First-principles data

Task: estimate the AFQMC on cohesion (against r2SCAN+rVV10) result for Sr2Ca2As2O (I4/mmm).
Answer: change in cohesive energy on going from DFT to auxiliary-field QMC -0.34 eV/atom

Task: estimate the PET-OMAD-S (machine-learned potential) result for Hf2Ti7C6 (P1) (remark: without LO-TO splitting).
Answer: top zone-centre optical mode 706 cm^-1

Q: What does r²SCAN give for HoPdGe (Pmmn)?
A: The bare plasma frequency ωpl is 3.21 eV, the r.m.s. Fermi speed is 4.98 ×10⁵ m/s, the product of resistivity and mean free path is 25.3 ×10⁻¹⁶ Ω m², the minimum plasma energy ħω_p is 2.68 eV, the maximum plasma energy ħω_p is 3.83 eV and the resistivity–mean free path product along the best axis is 18.9 ×10⁻¹⁶ Ω m².

Task: estimate the r²SCAN result for IrAl3 (P-3m1).
Answer: basal-plane ρe-ph at 300 K 10.43 μΩ·cm, phonon-limited electrical resistivity ρc at 300 K 11.96 μΩ·cm, electron-phonon coupling constant λ 0.445 and electron mean free path λ (300 K) 10.76 nm

Task: estimate the r²SCAN result for RbBa2PuO6 (P21/c).
Answer: electron effective mass me* at 8° from a 25 mₑ and me*[010] 32 mₑ

Task: estimate the r²SCAN result for CuAgSb (I4/mmm).
Answer: ε2 at 0.5 eV excluding the intraband (Drude) term 44, ε2 at 0.75 eV excluding the intraband (Drude) term 55, ε2 at 1 eV excluding the intraband (Drude) term 29, ε2 at 1.25 eV excluding the intraband (Drude) term 19, ε2 at 1.5 eV excluding the intraband (Drude) term 15 and ε2 at 2 eV excluding the intraband (Drude) term 16

Task: estimate the mBEEF result for Ti4InAs3 (P63/mmc) (+3% biaxial strain in the (11-20) plane, other dimensions held).
Answer: electronic density of states near the Fermi level (within about 0.4 eV) 0.712 states/eV per atom

Q: What does r²SCAN give for the (20-21) WReSi2 surface (P-6m2)?
A: The surface energy γ is 2.29 J m-2.